Nb2NiS4 (space group P-1)
functional: PBEsol
cell volume V (7 atoms): 110.5 Å³

MoHg8P15 (space group Cm)
functional: r2SCAN+rVV10
unit cell volume (Z = 2): 1027 Å³

zincblende CdTe (space group F-43m)
functional: PBEsol
volume of the unit cell (Z = 4): 273.8 Å³

Hg2Be4S3Se3 (space group P3m1)
functional: PBEsol
cell volume: 226.7 Å³
number of formula units Z: 1
volume per atom: 18.89 Å³

ZrAgGe (space group I4/mmm)
functional: MACE-MPA-0 (machine-learned potential)
conventional cell volume: 224.2 Å³
number of formula units Z: 4
volume per atom: 18.69 Å³

Ba3Sn5 (space group Cmcm)
functional: r2SCAN
cell volume: 1138 Å³
number of formula units Z: 4

RbInSi2Te6 (space group P1)
functional: r2SCAN+rVV10
unit cell volume: 353.7 Å³
number of formula units Z: 1

SrCdSn (space group P-62m)
functional: r2SCAN
conventional cell volume (9 atoms): 263.1 Å³